{"formula": "CrB-type WB", "case": "Ir at infinite dilution", "xc": "DFT (r2SCAN)", "remark": "it replaces W; with a chemical potential of -0.35 eV for the replaced atom", "heat of solution from its element [eV]": 1.01}
{"formula": "intermetallic TmZnSn₂(100) surface", "sg": "#129", "case": "thickness t = 4.4 Å", "xc": "DFT-PBEsol", "mean distance to the nearest neighbour [Å]": 2.765, "distance between the film's outermost nuclei [Å]": 2.758, "shortest distance between two atoms [Å]": 2.620}
{"formula": "thallium cobalt scandium chloride TlCoScCl₆", "sg": "#5", "xc": "r2SCAN+U+rVV10", "formation energy [eV per atom]": -1.68}
{"formula": "intermetallic Nb₁₂IrGa₃", "sg": "#47", "xc": "DFT (r2SCAN)", "electrons per atom (filled shells, Nb 4d)": 4.2, "band centre from the Fermi level (filled shells, Nb 4d) [eV]": -2.05, "electrons per atom (filled shells, Ir 5d)": 7.7, "band centre from the Fermi level (filled shells, Ir 5d) [eV]": -3.65, "electrons per atom (filled shells, Ga 4s)": 1.0, "band centre from the Fermi level (filled shells, Ga 4s) [eV]": -7.12}
{"formula": "MoSSe on WTe2", "xc": "r2SCAN+rVV10 with HSE06 band edges", "electron barrier from the lower sheet into the upper [eV]": -0.0533}
{"formula": "ordered Mg₂Sn₀.₅Ge₀.₅", "sg": "#166", "case": "at 600 kelvin", "xc": "DFT (r2SCAN)", "frequency below which heat is carried in 100 nm grains (50%) [cm-1]": 78, "frequency below which heat is carried in 100 nm grains (90%) [cm-1]": 210}
{"formula": "Si (111) covered by Nb₃Pt", "xc": "r2SCAN with HSE06 band edges", "remark": "this method failed its lab check", "electron barrier [eV]": 0.50, "hole barrier [eV]": 0.62}
{"formula": "intermetallic LaRhIn", "sg": "#189", "xc": "DFT (r2SCAN)", "bulk modulus [GPa]": 90}
{"formula": "copper iron selenide CuFeSe₂", "sg": "#111", "xc": "MS2", "formation energy [eV per atom]": -0.23}
{"formula": "Sr₈Sb₅Br", "sg": "#82", "xc": "r2SCAN+rVV10", "mean Bader charge (Sr) [e]": 1.39, "mean Bader charge (Sb) [e]": -2.03, "mean Bader charge (Br) [e]": -0.93}
{"formula": "intermetallic Rh₂Zn", "sg": "#8", "xc": "DFT (r2SCAN)", "width of hyperbolic range [eV]": 0.00, "mean interband ε2 from 800 to 2500 nm": 69}
{"formula": "BaCaOS", "sg": "P63mc", "xc": "DFT-PBEsol", "bulk modulus [GPa]": 53}